| crystal | symmetry | system | functional | remark | result |
|---|---|---|---|---|---|
| monoclinic Li5AlS4 | P21/m | valence-band holes | r²SCAN+SOC | - | Seebeck coefficient at 600 K (doping 1e+18 per cm³) 654 μV/K; Seebeck coefficient at 600 K (doping 1e+19 per cm³) 456 μV/K; Seebeck coefficient at 600 K (doping 1e+20 per cm³) 263 μV/K; Seebeck coefficient at 600 K (doping 1e+21 per cm³) 116 μV/K |
| Mg2RhIr | Cm | - | r2SCAN meta-GGA | - | resistivity times mean free path along worst axis 28.8 ×10⁻¹⁶ Ω m² |
| non-crystalline Si0.8La0.2O1.9 | - | - | HSE06 hybrid DFT | a learned potential made the glass | theoretical gap with tail states 5.698 eV |
| In2AlAs2Sb | I-4m2 | - | PET-MAD-S 1.6 (machine-learned potential) | - | lowest optical phonon at the zone centre (negative if imaginary) 46.62 cm⁻¹; mean lattice thermal conductivity at 300 K 11.24 W/(m K); lattice thermal conductivity across the c axis at 300 K 12.94 W/(m K); mean lattice thermal conductivity at 300 K with a single isotope of each element 11.28 W/(m K) |